When β-NbPt₃ is calculated with DFT-r2SCAN, the unit cell volume is 250.4 Å³, the number of atoms in the cell is 16 and the volume per atom is 15.65 Å³.

When tetragonal Ag₂ZnSiO₄ (space group I4̄, #82) is calculated with DFT-r2SCAN, the cell volume V (16 atoms) is 206.5 Å³.

We ran DFT-r2SCAN on tetragonal Ta₃Nb₅ (space group P4/mmm, #123) and found that its cell volume V (8 atoms) is 144.3 Å³.

When hexagonal Eu₃WO₆(BO₃) (space group P6₃, #173) is calculated with DFT-r2SCAN, the conventional cell volume (Z = 2) is 343.3 Å³.

When monoclinic Cd₅MgS₄TeSe (space group Pm, #6) is calculated with DFT-PBEsol, the unit cell volume is 315.9 Å³ and the number of formula units Z is 1.

We ran DFT-HSE06 on B33 ZrPd and found that its volume of the conventional unit cell is 151.2 Å³, its number of formula units Z is 4 and its volume per atom is 18.90 Å³.

We ran DFT-PBEsol on monoclinic In₂GaAl₂N₅ (space group Cm, #8) and found that its volume of the unit cell (20 atoms) is 249.0 Å³ and its volume per atom is 12.45 Å³.

We ran DFT-PBEsol on monoclinic ZrGeO₄ (space group P2/c, #13) and found that its volume of the unit cell (12 atoms) is 150.7 Å³.